* ZnBa2SbAs in P2_1/m: r2SCAN+rVV10 average on-site harmonic force constant for barium 60 N/m, average on-site harmonic force constant for zinc 84 N/m, average on-site harmonic force constant for antimony 68 N/m, average on-site harmonic force constant for arsenic 104 N/m
* ZnCaOS in Cmc2_1: r2SCAN average on-site harmonic force constant for calcium 112 N/m, average on-site harmonic force constant for zinc 147 N/m, average on-site harmonic force constant for oxygen 177 N/m, average on-site harmonic force constant for sulfur 112 N/m
* IrSbS in Pca2_1: r2SCAN average on-site harmonic force constant for iridium 279 N/m, average on-site harmonic force constant for antimony 252 N/m, average on-site harmonic force constant for sulfur 190 N/m
* NiAu2(NH3)2(CN)4 in C2/c: r2SCAN+rVV10 average on-site harmonic force constant for nickel 199 N/m, average on-site harmonic force constant for gold 203 N/m, average on-site harmonic force constant for carbon 729 N/m, average on-site harmonic force constant for nitrogen 723 N/m, average on-site harmonic force constant for hydrogen 275 N/m